Calculated properties

* ZnCaSi [P63/mmc, hexagonal]: DFT-r2SCAN elastic constant (C11) 168 GPa, elastic constant (C12) 27.6 GPa, elastic constant (C13) 28.7 GPa, elastic constant (C33) 74.0 GPa, elastic constant (C44) 41.4 GPa
* LaTiAu2Ga [I-4m2]: DFT-PBEsol bulk modulus 108 GPa
* Fe4WTa [F-43m, cubic]: DFT-r2SCAN net magnetic moment 1.60 μB/atom
* BaAg2GeTe3S [P1]: r2SCAN with spin–orbit coupling (remark: The undoped crystal's own electrons and holes change the coefficient by 10 μV/K or more up to 10¹⁹ per cm³ at 600 K and up to 10¹⁹ at 900 K, and the second set's often at heavier doping and lower temperature too. Those values, of which some even have their sign reversed, hang on the gap, and on giving electrons and holes the same relaxation time. r2SCAN usually makes a gap too narrow. HSE06 gives these bands a gap of 0.65 eV) undoped Seebeck coefficient (third, 300 K) -176 μV/K, undoped Seebeck coefficient (third, 600 K) -112 μV/K, undoped Seebeck coefficient (third, 900 K) -77 μV/K
* rock-salt magnesium monosulfide [Fm-3m, cubic], electron transport: r2SCAN with spin–orbit coupling Seebeck coefficient at 600 K (doping 1e+18 per cm³) -549 μV/K, Seebeck coefficient at 600 K (doping 1e+19 per cm³) -353 μV/K, Seebeck coefficient at 600 K (doping 1e+20 per cm³) -168 μV/K, Seebeck coefficient at 600 K (doping 1e+21 per cm³) -50 μV/K
* ScCuBaTe2Se [Cmcm, orthorhombic]: r2SCAN+rVV10 highest phonon frequency 248 cm-1, highest longitudinal phonon frequency at gamma 248 cm-1, mean phonon frequency 119 cm-1, Debye temperature of the mean phonon frequency 229 K, widest phonon gap 0 cm-1, zero point energy 22.2 meV/atom
* Cr(110)–1L WS2 interface: r2SCAN+rVV10 unrelaxed work of separation 1.68 J/m², spacing 2.16 Å, work function of the contact 5.12 eV, change of vacuum level on adding the sheet -0.556 eV
* Ru2CaSiC [Cmcm, orthorhombic]: DFT-r2SCAN colour CIELAB (L*) 72, colour CIELAB (a*) -1, colour CIELAB (b*) 0.00, colour CIELAB (C*) 1